Computed values

- cubic TaRuAs (F-43m, no. 216), under biaxial strain of -1.5% in the (111) plane: PBEsol on HSE06 bands+SOC isotropic average of the electron mobility at room temperature 536.9 cm²/Vs, μ_n (∥ strain plane, avg., 300 K) 535.7 cm²/Vs, electron mobility μ_e normal to the strain plane at room temperature 539.2 cm²/Vs, μ_p at room temperature (isotropic average) 181.0 cm²/Vs, mean mobility of holes parallel to the strained plane at room temperature 184.0 cm²/Vs, hole mobility perpendicular to the strained plane at room temperature 174.9 cm²/Vs